Calculated properties

- Mg₂Hg₂Se₃Te (space group P4̄m2, no. 115), -0.8% biaxial strain in the (100) plane: PET-MAD-S 1.6 (machine-learned potential) lowest Γ-point phonon frequency excluding acoustic modes (imaginary reported as negative) 17.55 cm-1
- MnFePd4Ga2 (space group P4/mmm): r2SCAN imaginary part of the interband dielectric function at 3 eV 11, imaginary part of the interband dielectric function at 5 eV 7.3
- Ga₂ZnTi (space group P4/mmm, no. 123): r2SCAN (remark: metallic, and in good metals electrons carry most of the heat) electronic contribution to the thermal conductivity at 300 K (Wiedemann–Franz law) 94 W/(m K), B/G ratio 1.52, longitudinal sound velocity 5.59 km s⁻¹, transverse elastic wave velocity v_t 3.31 km s⁻¹, average sound velocity 3.67 km s⁻¹, θ_D 444 K, lower limit of lattice thermal conductivity 1.1 W/(m K)
- Ti₂Al₂BaO₈ (space group P3̄, no. 147): r2SCAN elastic modulus c15 4.2 GPa